DFT (r2SCAN) run on CaLiN [P4_2/mmc, No. 131] finished: electron Fröhlich coupling constant α = 0.94, large electron polaron binding energy = 57.1 meV, Fröhlich polaron coupling constant α_h of valence-band holes = 1.49, E_b of the large hole polaron = 90.7 meV, clamped-ion dielectric constant ε_∞ for polaron modeling = 5.48, static relative permittivity ε_s entering the polaron model = 14.9
r2SCAN+rVV10 run on YCsTe2 [R3m, No. 160] finished: electron Fröhlich coupling constant α = 1.67, large electron polaron binding energy = 34.0 meV, average energy of the polar LO modes = 20 meV, static relative permittivity ε_s entering the polaron model = 11.2
DFT (r2SCAN) run on ZnSO4 [I-4, No. 82] finished: electron Fröhlich coupling constant α = 2.81, large electron polaron binding energy = 156.1 meV, average energy of the polar LO modes = 54 meV, clamped-ion dielectric constant ε_∞ for polaron modeling = 2.33, static relative permittivity ε_s entering the polaron model = 4.6
r2SCAN+rVV10 run on Be2CaP2 [P-3m1, No. 164] finished: electron Fröhlich coupling constant α = 0.65, large electron polaron binding energy = 33.8 meV, Fröhlich polaron coupling constant α_h of valence-band holes = 0.44, E_b of the large hole polaron = 22.6 meV, average energy of the polar LO modes = 51 meV, static relative permittivity ε_s entering the polaron model = 14.0
r2SCAN+rVV10 run on ZnRb2S2 [Ibam, No. 72] finished: electron Fröhlich coupling constant α = 1.67, large electron polaron binding energy = 48.1 meV, average energy of the polar LO modes = 28 meV, static relative permittivity ε_s entering the polaron model = 7.3
r2SCAN+rVV10 run on SnZr2BaO6 [R3m, No. 160] finished: electron Fröhlich coupling constant α = 2.77, large electron polaron binding energy = 181.3 meV, Fröhlich polaron coupling constant α_h of valence-band holes = 4.43, E_b of the large hole polaron = 297.6 meV, static relative permittivity ε_s entering the polaron model = 41.9, average energy of the polar LO modes = 63 meV
DFT (r2SCAN) run on Mg2Zn3Se5 [R3m] finished: electron Fröhlich coupling constant α = 0.52, large electron polaron binding energy = 17.5 meV, Fröhlich polaron coupling constant α_h of valence-band holes = 1.40, E_b of the large hole polaron = 48.5 meV, average energy of the polar LO modes = 34 meV, clamped-ion dielectric constant ε_∞ for polaron modeling = 5.46
r2SCAN+rVV10 run on PtRb2S2 [Immm, No. 71] finished: electron Fröhlich coupling constant α = 2.28, large electron polaron binding energy = 43.4 meV, Fröhlich polaron coupling constant α_h of valence-band holes = 2.78, E_b of the large hole polaron = 53.7 meV, average energy of the polar LO modes = 19 meV, static relative permittivity ε_s entering the polaron model = 7.8